Computed values

Compound, Symmetry, Functional, "Calculated band gap, with any spin-orbit shift, less the depth of the self-trapped hole's level [eV]"
Na2Si25C24H15I, P1, "derived from HSE06, and from the study of self-trapping (r2SCAN+rVV10, with the carrier's self-interaction removed), with any spin-orbit correction", 1.80
KNaH4N6O18, "P1, triclinic", "derived from HSE06, and from the study of self-trapping (r2SCAN+rVV10, with the carrier's self-interaction removed), with any spin-orbit correction", 1.92
N3H12Zn5In2F15, "C2, monoclinic", "derived from HSE06, and from the study of self-trapping (r2SCAN, with the carrier's self-interaction removed), with any spin-orbit correction", 1.38
Na2Ba2O6, "C2/m, monoclinic", "derived from HSE06, and from the study of self-trapping (r2SCAN, with the carrier's self-interaction removed), with any spin-orbit correction", 1.41